vdW-DF3-opt2 predicts that Ag2AlBO4 [I-4, No. 82] has a cell volume V (Z = 2) of 175.5 Å³.